When YRu3B2 (#191) is calculated with r²SCAN, the cell volume V (6 atoms) is 78.42 Å³.